Formula  Space group  System  Functional  Remark  Result
NaDySe2  No. 166  Na_i defect  HSE06  4f levels left out  (0/+) thermodynamic transition level above the valence band edge 2.58 eV; (0/+) thermodynamic transition level below the conduction band edge 0.04 eV
BaNi2Al9  No. 191  neutral V_Ni defect, Ni-rich limit  r²SCAN  -  formation energy without structural relaxation 2.43 eV; total moment difference (final − initial) 0.0 μ_B
Ti2HfZn  I4/mmm  on the lattice of Ti2NbZn  PBEsol  -  (ρλ)_ab 20.55 10⁻¹⁶ Ω m²; ρ_0 × λ (∥ c) 24.15 10⁻¹⁶ Ω m²
Fd-3m LaRu2 (100)/Fm-3m ScAs (100) interface  -  -  r²SCAN+rVV10  -  separation work 2.48 J/m²; shortest nearest-neighbour distance across the interface 2.56 Å; ΔΦ (LaRu2 relative to ScAs) -0.635 eV
BaAl2Ge2O8  C2/c  Ga on Ge's site, site 8f at 0.14 0.07 0.89, in the growth that favours it most  r²SCAN with HSE06 band edges  -  ΔE_f(q = +1) with the Fermi energy at the VBM 1.42 eV; ΔE_f(q = -1) with the Fermi energy at the VBM 3.97 eV
a-Te0.33S0.26Se0.26As0.15  -  -  r²SCAN+rVV10  a learned potential made the glass  specific heat capacity in the harmonic approximation at 500 K 0.297 J/(g K); specific heat capacity in the harmonic approximation at 600 K 0.299 J/(g K)
Nb5Si2As  No. 140  -  r²SCAN  -  elastic stiffness constant C11 377 GPa; elastic stiffness constant C12 112 GPa; elastic stiffness constant C13 126 GPa; elastic stiffness constant C33 330 GPa; elastic stiffness constant C44 128 GPa; elastic stiffness constant C66 113 GPa
Fm-3m Au (111)/I4/mmm Ba2ZrO4 (001) interface, fit 2  -  -  r²SCAN+rVV10  -  shortest nearest-neighbour distance across the interface 2.31 Å; interfacial dipole energy 2.25 eV
cubic In2O3  -  Zr_In-Zr_In associate  HSE06  -  pair binding energy for Fermi level at the host's own trapped hole's level (positive means attraction) -0.27 eV; pair binding energy for E_F at midgap (positive means attraction) -0.27 eV; pair binding energy for E_F at the CBM (positive means attraction) -0.27 eV; pair binding energy for neutral defects (positive means attraction) -0.27 eV
C12H13CdNO6S2  No. 4  -  r²SCAN+rVV10  -  bulk modulus K 15 GPa
Tl3V5O14  No. 157  -  r²SCAN  -  max. thickness-shear k² 9.7 %; largest effective e_31 of a substrate-clamped film 0.48 C m⁻²; energy-harvesting figure of merit FOM_max 1.2 GPa
InSn2Br5  No. 140  -  r²SCAN+rVV10  -  V/N 30.4 Å³ per atom
Ba3In2WO9  No. 164  -  HSE06  -  calculated min. direct gap 3.89 eV; bandgap calculated with spin–orbit coupling (SOC) 3.77 eV; calculated lowest direct bandgap including spin-orbit interaction 3.77 eV
Sc3Pt2  R-3  -  r²SCAN  -  ω_p 1.80 eV; RMS Fermi velocity 1.51 ×10⁵ m/s; product of electrical resistivity ρ and carrier mean free path λ 25.7 ×10⁻¹⁶ Ω m²; minimum unscreened plasma frequency 1.74 eV; largest principal plasma frequency 1.91 eV; best-axis ρλ 22.6 ×10⁻¹⁶ Ω m²
Au5Ga2Ge2  No. 12  -  r²SCAN  -  E_form -0.02 eV/atom
Ba3(BO3)As  No. 194  Fe_Ba defect, Wyckoff position 2b at (0, 0, 0.25), most favourable chemical potential limit for the defect  r²SCAN with HSE06 band edges  -  ΔH_f (E_F = E_VBM + E_g/2) 2.79 eV
BaCr4Sb2O12  I4/m  -  r²SCAN+U  -  energy above the ground-state hull 0.0 meV/atom; ρ 5.61 g/cm3; spin-orbit-corrected formation energy per atom -2.298 eV/atom
ferroelectric orthorhombic HfO2  -  Si_Hf defect  HSE06  -  ZPL (h⁺ capture at q = -1) 4.85 eV; lattice reorganization energy λ (h⁺ capture, initial q = -1) 2.22 eV; average vibrational quantum for hole capture by a center of charge -1 50 meV; Huang–Rhys factor (lower bound) for hole capture in the -1 charge state 44.9; crossing-point barrier for nonradiative multiphonon hole capture by the center in charge state -1 0.78 eV; PL band maximum ħω_max for radiative capture of a VBM hole in charge state -1 2.63 eV
X1-La2SiO5  -  mobile electrons  r²SCAN + spin-orbit coupling  -  S at carrier concentration 1e+18 cm⁻³ and T = 900 K -794 uV/K; S at carrier concentration 1e+19 cm⁻³ and T = 900 K -595 uV/K; S at carrier concentration 1e+20 cm⁻³ and T = 900 K -398 uV/K; S at carrier concentration 1e+21 cm⁻³ and T = 900 K -203 uV/K
Cs2NiFe(CN)6  No. 225  -  r²SCAN  without LO-TO splitting  highest Γ-point phonon frequency 2198 cm-1
Er3Si3O10F  P21/c  -  r²SCAN shifted to the HSE06 gap  -  long-wavelength refractive index 1.72; high-frequency dielectric constant 2.94; RI at 589 nm 1.73; Δn(λ → ∞) 0.030; Δn(589 nm) 0.031; Abbe number 71
amorphous Si84Ge16 oxide  -  -  r²SCAN  a learned potential made the glass  static k value 4.299
MgCdTeSe  No. 24  mobile electrons  HSE06 + spin-orbit coupling  -  S at carrier concentration 1e+18 cm⁻³ and T = 900 K -417 uV/K; S at carrier concentration 1e+19 cm⁻³ and T = 900 K -226 uV/K; S at carrier concentration 1e+20 cm⁻³ and T = 900 K -82 uV/K
Pbam Pb3O4 (100) on P2_1/m HfS3 (001)  -  -  r²SCAN+rVV10 with HSE06 band edges  -  valence band lineup (Pb3O4 measured from HfS3) 0.51 eV; conduction band lineup (Pb3O4 measured from HfS3) 0.31 eV